Calculated properties

crystal; space group; system; method; longest center-to-vertex distance in the Hf coordination polyhedron [angstrom]; strain component in the direction normal to (001) [%]
HfTiGe2Si2; F222; +2.4% biaxial strain in the (001) plane; PBE; 2.969; -1.064